Calculated properties

ordered Sr0.75Ca0.25Al2 (R3m)
functional: DFT (r2SCAN)
unit-cell volume (hexagonal axes, 36 atoms): 825.8 Å³